[r²SCAN+U shifted to the HSE06 gap] trigonal SnMnF6 in P312: refractive index at 589 nm (across c) = 1.49, refractive index at 589 nm (along c) = 1.51
[r²SCAN+rVV10 shifted to the HSE06 gap] K3Cu3Nb2Se8 in C2/c: refractive index at 589 nm (nearly perpendicular to the ab plane) = 2.58, refractive index at 589 nm (at 8° from a) = 2.76, refractive index at 589 nm (along b) = 2.84
[r²SCAN shifted to the HSE06 gap] monoclinic Ag2CO3: refractive index at 589 nm (at 26° from a) = 1.96, refractive index at 589 nm (along b) = 2.11, refractive index at 589 nm (at 30° from c) = 2.15
[r²SCAN+U shifted to the HSE06 gap] monoclinic MoCaO3 in C2/c: refractive index at 589 nm (at 6° from b) = 1.53, refractive index at 589 nm (at 55° from c) = 1.40, refractive index at 589 nm (at 35° from a) = 2.16
[r²SCAN+rVV10 shifted to the HSE06 gap] triclinic C2H9N4O5P in P-1: refractive index at 589 nm (at 47° from c) = 1.46, refractive index at 589 nm (at 27° from a) = 1.64, refractive index at 589 nm (at 26° from b) = 1.66
[r²SCAN+U shifted to the HSE06 gap] triclinic TiPaFe2O6 in P1: refractive index at 589 nm (at 32° from b) = 2.23, refractive index at 589 nm (at 58° from a) = 2.29, refractive index at 589 nm (at 49° from a) = 2.39
[r²SCAN+rVV10 shifted to the HSE06 gap] monoclinic IrTlCl6 in C2: refractive index at 589 nm (perpendicular to the ab plane) = 2.14, refractive index at 589 nm (along b) = 2.80, refractive index at 589 nm (along a) = 2.95
[r²SCAN shifted to the HSE06 gap] orthorhombic NpLi2O3 in Cmmm: refractive index at 589 nm (along a) = 1.96, refractive index at 589 nm (along b) = 1.83, refractive index at 589 nm (along c) = 2.32
[r²SCAN+rVV10 shifted to the HSE06 gap] monoclinic HgAgBrF2 in P21/m: refractive index at 589 nm (along b) = 2.02, refractive index at 589 nm (at 43° from a) = 2.14, refractive index at 589 nm (at 28° from c) = 2.38
[r²SCAN shifted to the HSE06 gap] monoclinic InLaS3 in P21/m: refractive index at 589 nm (at 18° from a) = 2.76, refractive index at 589 nm (along b) = 2.86, refractive index at 589 nm (at 10° from c) = 2.91
[r²SCAN shifted to the HSE06 gap] orthorhombic ZnBaOS in Cmcm: refractive index at 589 nm (along a) = 2.30, refractive index at 589 nm (along b) = 2.20, refractive index at 589 nm (along c) = 2.12
[r²SCAN shifted to the HSE06 gap] tetragonal γ-AlLiO2: refractive index at 589 nm (across c) = 1.60, refractive index at 589 nm (along c) = 1.59; vs observed: refractive index 1.6197 (γ, single crystal, at 633 nm, in the basal plane), refractive index 1.6014 (γ, single crystal, at 633 nm, along c)